{"compound": "Hf2Ni9Ge", "space_group": "P4/mmm", "method": "PBEsol+DMFT at 600 K with a fixed double counting, paramagnetic", "paramagnet's gap by DMFT [eV]": 0.0, "mass enhancement by DMFT": 1.30, "electronic heat capacity coefficient γ by DMFT, per formula unit [mJ/(mol K²)]": 7.2, "largest instantaneous local moment along one axis by DMFT [μB]": 1.01, "paramagnet's largest lasting local moment along one axis by DMFT [μB]": 0.06}
{"compound": "Fe2CoNi", "space_group": "P4/mmm", "system": "double counting: fixed, bands: pbesol, kelvin: 600", "method": "PBEsol+DMFT at 600 K with a fixed double counting, paramagnetic", "paramagnet's gap by DMFT [eV]": 0.0, "paramagnet's largest lasting local moment along one axis by DMFT [μB]": 2.43, "largest instantaneous local moment along one axis by DMFT [μB]": 2.69}
{"compound": "FeCoAl2", "space_group": "P4/mmm", "system": "double counting: fixed, kelvin: 600", "method": "r2SCAN+DMFT at 600 K with a fixed double counting, paramagnetic", "paramagnet's gap by DMFT [eV]": 0.0}
{"compound": "Fe2Co2Ge", "space_group": "R-3m", "method": "PBEsol+DMFT at 600 K with a fixed double counting, paramagnetic", "paramagnet's gap by DMFT [eV]": 0.0, "largest instantaneous local moment along one axis by DMFT [μB]": 2.55, "paramagnet's largest lasting local moment along one axis by DMFT [μB]": 2.24}
{"compound": "Co2Al3", "space_group": "I4/mmm", "method": "PBEsol+DMFT at 600 K with a fixed double counting, paramagnetic", "paramagnet's gap by DMFT [eV]": 0.0, "mass enhancement by DMFT": 1.68, "electronic heat capacity coefficient γ by DMFT, per formula unit [mJ/(mol K²)]": 20.1, "largest instantaneous local moment along one axis by DMFT [μB]": 1.34, "paramagnet's largest lasting local moment along one axis by DMFT [μB]": 0.32}
{"compound": "Mn4VO10", "space_group": "P4_2/mnm", "system": "double counting: following, kelvin: 600", "method": "PBEsol+DMFT at 600 K, paramagnetic", "paramagnet's gap by DMFT [eV]": 0.7, "paramagnet's largest lasting local moment along one axis by DMFT [μB]": 2.90, "largest instantaneous local moment along one axis by DMFT [μB]": 3.13}
{"compound": "MnFeGa2", "space_group": "P4/mmm", "method": "PBEsol+DMFT at 600 K with a fixed double counting, paramagnetic", "paramagnet's gap by DMFT [eV]": 0.0, "largest instantaneous local moment along one axis by DMFT [μB]": 3.17, "lasting local moment by DMFT [μB]": 2.84}
{"compound": "Cu3Ni4ZrO12", "space_group": "Im-3", "system": "u: 8.0, double counting: following, bands: r2scan, kelvin: 600", "method": "r2SCAN+DMFT at 600 K with U = 8 eV, paramagnetic", "paramagnet's gap by DMFT [eV]": 0.0, "paramagnet's largest lasting local moment along one axis by DMFT [μB]": 0.48, "largest instantaneous local moment along one axis by DMFT [μB]": 1.26}
{"compound": "NbTe4", "space_group": "P4/mcc", "method": "r2SCAN+DMFT at 600 K with a fixed double counting, paramagnetic", "paramagnet's gap by DMFT [eV]": 0.0, "mass enhancement by DMFT": 1.05, "electronic heat capacity coefficient γ by DMFT, per formula unit [mJ/(mol K²)]": 2.9, "instantaneous local moment by DMFT [μB]": 1.717, "lasting local moment by DMFT [μB]": 0.06, "expt.": "band gap 0 eV (metallic, no gap)"}
{"compound": "NbTe5", "space_group": "Cmcm", "method": "r2SCAN+DMFT at 600 K with a fixed double counting, paramagnetic", "paramagnet's gap by DMFT [eV]": 0.0, "mass enhancement by DMFT": 1.15, "electronic heat capacity coefficient γ by DMFT, per formula unit [mJ/(mol K²)]": 5.9, "largest instantaneous local moment along one axis by DMFT [μB]": 1.74, "paramagnet's largest lasting local moment along one axis by DMFT [μB]": 0.23}
{"compound": "ScNb3Fe3CoAl16", "space_group": "P4mm", "system": "double counting: fixed, bands: pbesol, kelvin: 600", "method": "PBEsol+DMFT at 600 K with a fixed double counting, paramagnetic", "paramagnet's gap by DMFT [eV]": 0.0, "mass enhancement by DMFT": 2.09, "electronic heat capacity coefficient γ by DMFT, per formula unit [mJ/(mol K²)]": 93.4, "paramagnet's largest lasting local moment along one axis by DMFT [μB]": 1.24, "largest instantaneous local moment along one axis by DMFT [μB]": 1.95}
{"compound": "Y4NiGe8", "space_group": "Pmm2", "method": "PBEsol+DMFT at 600 K with a fixed double counting, paramagnetic", "paramagnet's gap by DMFT [eV]": 0.0, "mass enhancement by DMFT": 1.03, "electronic heat capacity coefficient γ by DMFT, per formula unit [mJ/(mol K²)]": 12.0, "instantaneous local moment by DMFT [μB]": 0.984, "lasting local moment by DMFT [μB]": 0.06}
{"compound": "C36 NbZn2", "space_group": "P63/mmc", "method": "PBEsol+DMFT at 600 K with a fixed double counting, paramagnetic", "paramagnet's gap by DMFT [eV]": 0.0, "mass enhancement by DMFT": 1.10, "electronic heat capacity coefficient γ by DMFT, per formula unit [mJ/(mol K²)]": 2.2, "instantaneous local moment by DMFT [μB]": 1.778, "lasting local moment by DMFT [μB]": 0.12}
{"compound": "Ti4CrAl3", "space_group": "P4/mmm", "system": "double counting: fixed, bands: pbesol, kelvin: 600", "method": "PBEsol+DMFT at 600 K with a fixed double counting, paramagnetic", "paramagnet's gap by DMFT [eV]": 0.0, "mass enhancement by DMFT": 2.01, "electronic heat capacity coefficient γ by DMFT, per formula unit [mJ/(mol K²)]": 68.6, "lasting local moment by DMFT [μB]": 2.07, "instantaneous local moment by DMFT [μB]": 2.83}
{"compound": "Ni2Pd3", "space_group": "P-3m1", "system": "u: 3.0, double counting: fixed, bands: r2scan, kelvin: 600", "method": "r2SCAN+DMFT at 600 K with U = 3 eV and a fixed double counting, paramagnetic", "paramagnet's gap by DMFT [eV]": 0.0, "paramagnet's largest lasting local moment along one axis by DMFT [μB]": 0.52, "largest instantaneous local moment along one axis by DMFT [μB]": 1.12}
{"compound": "NiPd3Cu2", "space_group": "P4/mmm", "system": "double counting: fixed, bands: pbesol, kelvin: 600", "method": "PBEsol+DMFT at 600 K with a fixed double counting, paramagnetic", "paramagnet's gap by DMFT [eV]": 0.0, "paramagnet's largest lasting local moment along one axis by DMFT [μB]": 0.85, "largest instantaneous local moment along one axis by DMFT [μB]": 1.08}
{"compound": "Ti6Cr6Ge3SiSb2", "space_group": "P31m", "method": "PBEsol+DMFT at 600 K with a fixed double counting, paramagnetic", "paramagnet's gap by DMFT [eV]": 0.0, "instantaneous local moment by DMFT [μB]": 2.94, "lasting local moment by DMFT [μB]": 2.28}
{"compound": "Co8NiPd", "space_group": "P4/m", "system": "double counting: fixed, bands: pbesol, kelvin: 600", "method": "PBEsol+DMFT at 600 K with a fixed double counting, paramagnetic", "paramagnet's gap by DMFT [eV]": 0.0, "mass enhancement by DMFT": 3.82, "electronic heat capacity coefficient γ by DMFT, per formula unit [mJ/(mol K²)]": 397.0, "paramagnet's largest lasting local moment along one axis by DMFT [μB]": 1.26, "largest instantaneous local moment along one axis by DMFT [μB]": 1.76}
{"compound": "Cr3NiGe4", "space_group": "R3", "system": "double counting: fixed, bands: r2scan, kelvin: 600", "method": "r2SCAN+DMFT at 600 K with a fixed double counting, paramagnetic", "paramagnet's gap by DMFT [eV]": 0.0, "paramagnet's largest lasting local moment along one axis by DMFT [μB]": 1.17, "largest instantaneous local moment along one axis by DMFT [μB]": 2.34}
{"compound": "V3AlC2", "space_group": "P6_3/mmc", "method": "PBEsol+DMFT at 600 K with a fixed double counting, paramagnetic", "paramagnet's gap by DMFT [eV]": 0.0, "mass enhancement by DMFT": 1.22, "electronic heat capacity coefficient γ by DMFT, per formula unit [mJ/(mol K²)]": 8.0, "largest instantaneous local moment along one axis by DMFT [μB]": 1.78, "paramagnet's largest lasting local moment along one axis by DMFT [μB]": 0.15}
{"compound": "Nb4FeP", "space_group": "I422", "system": "double counting: fixed, bands: pbesol, kelvin: 600", "method": "PBEsol+DMFT at 600 K with a fixed double counting, paramagnetic", "paramagnet's gap by DMFT [eV]": 0.0, "mass enhancement by DMFT": 1.18, "electronic heat capacity coefficient γ by DMFT, per formula unit [mJ/(mol K²)]": 18.5, "paramagnet's largest lasting local moment along one axis by DMFT [μB]": 0.35, "largest instantaneous local moment along one axis by DMFT [μB]": 1.82}
{"compound": "Fe3AlC", "space_group": "R-3m", "system": "j: 0.41, double counting: fixed, bands: r2scan, kelvin: 600", "method": "r2SCAN+DMFT at 600 K with J = 0.41 eV and a fixed double counting, paramagnetic", "paramagnet's gap by DMFT [eV]": 0.0, "mass enhancement by DMFT": 1.49, "electronic heat capacity coefficient γ by DMFT, per formula unit [mJ/(mol K²)]": 16.5, "paramagnet's largest lasting local moment along one axis by DMFT [μB]": 0.28, "largest instantaneous local moment along one axis by DMFT [μB]": 1.61}
{"compound": "Ti2Fe3Sb", "space_group": "P-3m1", "system": "double counting: fixed, bands: pbesol, kelvin: 600", "method": "PBEsol+DMFT at 600 K with a fixed double counting, paramagnetic", "paramagnet's gap by DMFT [eV]": 0.0, "mass enhancement by DMFT": 1.99, "electronic heat capacity coefficient γ by DMFT, per formula unit [mJ/(mol K²)]": 26.0, "paramagnet's largest lasting local moment along one axis by DMFT [μB]": 0.60, "largest instantaneous local moment along one axis by DMFT [μB]": 1.80}
{"compound": "FePdAl2", "space_group": "Fm-3m", "system": "double counting: fixed, bands: pbesol, kelvin: 600", "method": "PBEsol+DMFT at 600 K with a fixed double counting, paramagnetic", "paramagnet's gap by DMFT [eV]": 0.0, "mass enhancement by DMFT": 2.49, "electronic heat capacity coefficient γ by DMFT, per formula unit [mJ/(mol K²)]": 14.5, "paramagnet's largest lasting local moment along one axis by DMFT [μB]": 0.86, "largest instantaneous local moment along one axis by DMFT [μB]": 1.82}